r²SCAN+rVV10 gives Eu3CdO [Pm-3m] a formation enthalpy of -1.4 eV per atom.
r²SCAN predicts that Al₂CaSi₂O₈ [P2₁, monoclinic] has a powder d_eff of 0.10 pm/V, a largest nonlinear optical coefficient d with fundamental and second harmonic polarised in the same direction of 0.14 pm/V and a Miller's rule coefficient Δ of 0.029 pm/V.
r²SCAN with HSE06 band edges predicts that a sulfur-for-oxygen substitution in HfAs₈O₁₈ [C2/c, monoclinic] (site 8f at 0.2 0.44 0.56) (remark: further charges may be stable) has a (+4/+3) level relative to the valence band maximum of 0.73 eV, a (+4/+3) level's depth below the conduction band minimum of 4.41 eV, a (+3/+2) level relative to the valence band maximum of 0.92 eV, a (+3/+2) level's depth below the conduction band minimum of 4.23 eV, a (+2/+1) level relative to the valence band maximum of 0.99 eV and a (+2/+1) level's depth below the conduction band minimum of 4.15 eV.
r²SCAN predicts that C14 Laves phase Re₂Sc has an a-axis resistivity at room temperature of 45 uOhm cm and a resistivity ρ_c at room temperature of 28 uOhm cm.
MACE-MPA-0 (machine-learned potential) gives Ni2Sn3 [P-3m1] a polycrystalline shear modulus in the Voigt-Reuss-Hill approximation of 9.69 GPa, an E_VRH of 27.97 GPa, an elastic stiffness constant C11 of 118.0 GPa, an elastic stiffness constant C12 of 76.77 GPa, an elastic stiffness constant C13 of 73.89 GPa and an elastic stiffness constant C33 of 77.86 GPa.
r²SCAN predicts that TaCo2Pd [P4/mmm] has a formation enthalpy of -0.1 eV per atom.
r²SCAN gives calcium chromium nitride (Ca₂CrN₃) [P1̄, triclinic] an elastic stiffness C45 of -2.5 GPa, an elastic stiffness C46 of -2.4 GPa and an elastic stiffness C56 of -8.7 GPa.
PBEsol gives SrHSeBr [P6₃mc, hexagonal] an effective mass of electrons of 0.43 mₑ.
phonons alone in r²SCAN, at 300 K predicts that the Ho-Pt compound HoPt [Cmcm, orthorhombic] has a mean free path of conduction electrons at room temperature with the r2SCAN meta-GGA of 8.7 nm.
r²SCAN+U+rVV10 predicts that potassium titanium bromide (K₃Ti₂Br₉) [P2₁, monoclinic] has an energy above the ground-state hull of 0.0 meV atom⁻¹ and a ρ of 3.59 g/cc.
r²SCAN+rVV10 predicts that glassy Si-B-Mg-O-N (cation ratio Si:B:Mg = 68:22:10, N/(N+O) = 0.67) (remark: a learned potential made the glass) has an electronic dielectric constant of 3.40 and a static relative permittivity of 7.39.
r²SCAN gives the Y-Pd-Sn compound Y₅Pd₂Sn [I4/mcm, tetragonal] a plasma energy ħω_p of 1.90 eV, a Fermi velocity v_F (rms) of 2.00 ×10⁵ m/s, a λ × ρ_0 of 30.0 ×10⁻¹⁶ Ω m², a lowest plasma frequency ω_p of 1.84 eV, a maximum Drude plasma frequency of 2.03 eV and a resistivity × MFP along the best axis of 28.5 ×10⁻¹⁶ Ω m².
r²SCAN predicts that a (101̄1)-oriented surface of Fe-Co-Ni compound FeCo₂Ni₂ [R3̄m, rhombohedral] (8.5 Å film) has a surface energy of 2.6 J/m2.
r²SCAN+rVV10 predicts that a (112̄)-oriented surface of strontium gold oxide (Sr₂AuO₃) [C2/m, monoclinic] has a surface energy of 0.6 J/m2.
r²SCAN predicts that potassium copper fluoride (K₃CuF₆) [P1̄, triclinic] has a shortest Cu–F distance of 1.89 Å and a shortest K–F distance of 2.51 Å.
r²SCAN+rVV10 predicts that I-43d Cu15Si4(100) on Pm-3m SrZrO3(100) has a d_min (film–substrate) of 1.69 Å and an interfacial dipole of 3.26 eV.